Simulation summary

Nb<sub>6</sub>BiSb in Pm-3 / PBE / volume of the unit cell 151.8 Å³ / number of formula units Z 1
Ca2IrAlO6 in C2/m / r²SCAN / volume of the unit cell (20 atoms) 217.3 Å³
Nb5Mo4Fe in P4/mmm / SevenNet-l3i5 (machine-learned potential) / volume of the unit cell (10 atoms) 165.9 Å³
CsRbCa<sub>2</sub>Sb<sub>2</sub> in P4mm / PET-OMat-S (machine-learned potential) / volume of the unit cell 257.7 Å³ / number of formula units Z 1
MgSnP<sub>2</sub> in Ima2 / PBE / volume of the unit cell (16 atoms) 496.6 Å³
ScOI in C2/m / rVV10 / volume of the unit cell 544.5 Å³ / number of formula units Z 8
Bi2MoO5 in Cmmm / r²SCAN+rVV10 / volume of the unit cell 265.0 Å³ / number of formula units Z 2 / volume per atom 16.56 Å³
BaCaMg<sub>4</sub>P<sub>4</sub> in P2/m / PBEsol / volume of the unit cell 229.3 Å³ / number of atoms in the cell 10
La2Pd5Zn4 in Fmmm / r²SCAN / volume of the unit cell 835.6 Å³ / number of formula units Z 4
ReGaSi in P4/nmm / r²SCAN / volume of the unit cell 81.60 Å³ / number of atoms in the cell 6
SrLa<sub>3</sub>Te<sub>4</sub> in Cmmm / r²SCAN+rVV10 / volume of the unit cell (Z = 2) 548.5 Å³
Fe<sub>2</sub>Co<sub>3</sub>Si in P-3m1 / r²SCAN / volume of the unit cell (Z = 1) 66.96 Å³
TiW<sub>2</sub> in Fd-3m / MACE-MPA-0 (machine-learned potential) / volume of the unit cell 418.8 Å³ / number of formula units Z 8
K<sub>2</sub>Hg<sub>7</sub> in P-3m1 / optB86b-vdW / volume of the unit cell 263.6 Å³ / number of atoms in the cell 9
NaTi<sub>2</sub>SnB<sub>3</sub> in P-3m1 / r²SCAN / volume of the unit cell 188.7 Å³ / number of atoms in the cell 14
CrP<sub>4</sub> in C2/c / r²SCAN / volume of the unit cell (Z = 4) 310.8 Å³
Ta<sub>4</sub>ReWTiMn in Pmm2 / HSE06 / volume of the unit cell 387.7 Å³ / number of formula units Z 3
Ba<sub>2</sub>CuO<sub>2</sub>Se in P4/mmm / HSE06 / volume of the unit cell (6 atoms) 120.4 Å³
C32H34N2O2S2 in P-1 / r²SCAN+rVV10 / volume of the unit cell 635.8 Å³ / number of atoms in the cell 72
Cs3Mg2NiF9 in P63/mmc / PBE+U / volume of the unit cell (30 atoms) 476.7 Å³
Ta2MoSi6 in C222 / PBEsol / volume of the unit cell (Z = 2) 251.1 Å³
LaYLu<sub>2</sub>O<sub>6</sub> in P4/mmm / r²SCAN / volume of the unit cell (Z = 1) 148.5 Å³
In<sub>4</sub>CdAs<sub>4</sub>S in R3m / PBE / volume of the unit cell (hexagonal axes) 870.5 Å³ / number of formula units Z 3 / volume per atom 29.02 Å³
Ba4Se3Te in Pmmm / r²SCAN / volume of the unit cell 308.6 Å³ / number of formula units Z 1
Cu<sub>2</sub>GeO<sub>3</sub> in C2/c / HSE06 / volume of the unit cell (Z = 8) 590.9 Å³ / volume per atom 12.31 Å³
Na<sub>2</sub>Zr<sub>3</sub>O<sub>2</sub>N<sub>2</sub> in P-3m1 / r²SCAN+rVV10 / volume of the unit cell 126.7 Å³ / number of atoms in the cell 9 / volume per atom 14.08 Å³
Y<sub>2</sub>MgTe<sub>4</sub> in R-3m / r²SCAN+rVV10 / volume of the unit cell (hexagonal axes) 682.5 Å³ / number of formula units Z 3
Ti<sub>2</sub>ZnC in R-3m / PBEsol / volume of the unit cell (hexagonal axes, Z = 3) 158.9 Å³
alpha-NiS in P63/mmc / PBE / volume of the unit cell (4 atoms) 53.91 Å³
Li<sub>2</sub>NbOsO<sub>6</sub> in R3 / PBEsol (remark: doubtful) / volume of the unit cell (hexagonal axes) 309.8 Å³ / number of atoms in the cell 30 / volume per atom 10.33 Å³
CaYS<sub>2</sub> in P4/mmm / r²SCAN / volume of the unit cell 87.25 Å³ / number of atoms in the cell 4 / volume per atom 21.81 Å³
Ag<sub>2</sub>BaSiTe<sub>4</sub> in I-42m / PBE / volume of the unit cell (Z = 2) 526.7 Å³